Calculated properties

With DFT (r2SCAN), we obtain for monoclinic ZnMoO$_{4}$ (P2/c) a high-frequency dielectric constant ε$_{∞}$ (r2SCAN) of 5.54.
With PET-MAD-S 1.6 (machine-learned potential), we obtain for orthorhombic BAl$_{3}$P$_{2}$As$_{2}$ (Cmm2) an average volume per atom of 19 A^3/atom.
With DFT (r2SCAN), we obtain for Y2Ni4Ga3Al (P-4m2) an EFG tensor eigenvalue V$_{zz}$ for Y of 3.44 ×10²¹ V/m², a quadrupole asymmetry parameter for yttrium of 0.31, an EFG tensor eigenvalue V$_{zz}$ for Al of -1.30 ×10²¹ V/m², a quadrupole asymmetry parameter for aluminum of 0.00, an Al quadrupolar coupling magnitude of 4.62 MHz and a highest-frequency Al NQR line of 1.39 MHz.
Calculations on Ti$_{Mo}$ in triclinic V$_{3}$W$_{3}$Mo (P$\bar{1}$) (site fraction 1/4) with DFT (r2SCAN) yield a substitution energy of 0.4 eV.
With SCAN, we obtain for tetragonal FeNi$_{6}$Ge (P4/mmm) (under uniaxial strain of -0.8% in the [001] direction) a magnetic moment per atom of 0.8 μB per atom.
Calculations on tetragonal HfZrAg (P4/nmm) with DFT-LDA yield an electronic density of states near the Fermi level (within about 0.2 eV) of 0.615 states/eV per atom.
With PET-MAD-S 1.6+D3(BJ) (machine-learned potential), we obtain for YAlF6 (Fm-3m) a formation energy per atom of -4.1 eV atom⁻¹.
Calculations on tetragonal VFe$_{6}$Rh (P4/mmm) with DFT (r2SCAN) yield a d ln M/d ln V of 0.68 and a bulk modulus of 179 GPa.